GGA-PBEsol gives Ge4HfO16Si2Sn (C2/m, monoclinic) a hole mass (harmonic mean over directions) of 1.498 m_e and an energy of mixing from SnGe2SiO8 and HfGe2SiO8 in the P2/m structure of 5.335 meV/atom. DD-RSH-CAM with spin-orbit coupling gives CdIn2P4Si (I-42m, tetragonal) a computed excess of the least direct gap over the band gap by DD-RSH-CAM of 0.00 eV. r²SCAN predicts that BaCu (Pnma, orthorhombic) has a density of 4.74 g/cm³, an energy above competing phases of 46 meV/atom, a cohesive energy of 2.96 eV/atom and a states at Fermi level of 0.59 per eV per atom. HSE gives HgTh2N2Se2 (P-4m2) a formation energy of -1.55 eV per atom. r²SCAN gives SSiTi (I4/mmm, tetragonal) a volume of 15.0 Å³ per atom. r²SCAN predicts that CdAuSn (P63/mmc) (remark: doubtful) has a density of states within about 0.2 eV of the Fermi level of 0.341 states/eV per atom. r²SCAN+rVV10 predicts that GeKLaSe4 (P21, monoclinic) has a density of 4.57 g/cm³, an energy above competing phases of -28 meV/atom and a cohesive energy of 4.24 eV/atom. DFT-LDA predicts that a nanosheet of antimony trisulfide (Pnma, orthorhombic) (2 layers) has a cleavage energy of 0.45 J/m². r²SCAN gives PbTeZr (P4/nmm, tetragonal) a net magnetic moment of 0.00 μB per atom. r²SCAN+rVV10 predicts that F4In2OZr (Pnma, orthorhombic) has a volume of 17.5 Å³ per atom. HSE gives Ba2LaO6V (Cmc21, orthorhombic) a computed least direct gap of 4.36 eV. r²SCAN gives O6PaRa2Y (Fm-3m, cubic) (remark: or more) an electron mass in the lightest direction of 50 mₑ and an electron mass in the heaviest direction of 50 mₑ.